Simulation summary

Task: estimate the r2SCAN meta-GGA result for the 99Ru Mössbauer spectrum of RuNiMo [P2_1/m].
Answer: δ(Ru) relative to metallic Ru 0.07 mm/s, Ru Mössbauer quadrupole coupling constant e²qQ -0.20 mm/s, EFG tensor eigenvalue Vzz for Ru -2.60 ×10²¹ V/m² and EFG asymmetry parameter η at the Ru site 0.57